First-principles data

Calculations on NbVN2 [#25] with PET-OMat-S (machine-learned potential) yield a unit cell volume (Z = 1) of 39.67 Å³.
Calculations on LiRhB [#70] with r2SCAN yield a unit cell volume of 571.7 Å³ and a number of atoms in the cell of 48.
With PET-MAD-S 1.6 (machine-learned potential), we obtain for BaSn2S3 [#164] a unit cell volume (6 atoms) of 164.7 Å³ and a volume per atom of 27.45 Å³.
Calculations on Sr2AlSi2O6N [#113] with r2SCAN yield a unit cell volume (Z = 2) of 319.9 Å³.
Calculations on LaBi2 [#63] with SevenNet-l3i5 (machine-learned potential) yield a unit cell volume of 391.6 Å³ and a number of formula units Z of 4.
With LDA, we obtain for Ca2AuN [#160] a unit cell volume (hexagonal axes) of 224.5 Å³ and a number of atoms in the cell of 12.
Calculations on monoclinic Cu2GeS3 [Cc] with r2SCAN yield a unit cell volume of 438.2 Å³ and a number of formula units Z of 4.
With r2SCAN, we obtain for Ru2TaO6 [#136] a unit cell volume of 198.0 Å³ and a number of atoms in the cell of 18.
Calculations on La2YCu3O6 [#12] with PBEsol yield a unit cell volume of 403.1 Å³ and a number of formula units Z of 2.
Calculations on Cu2HgSc2S5 [Cm] with MACE-MPA-0 (machine-learned potential) yield a unit cell volume (Z = 2) of 450.4 Å³.
With PBEsol, we obtain for CaSnS3 [P4mm] a unit cell volume of 128.8 Å³ and a number of formula units Z of 1.
Calculations on ordered Mg0.8Zn0.2O [#166] with HSE06 yield a unit cell volume (hexagonal axes, 30 atoms) of 281.1 Å³.